## HfZr2TiO8 (Pmm2)
PBE results
volume of the unit cell (12 atoms): 134.5 Å³
volume per atom: 11.21 Å³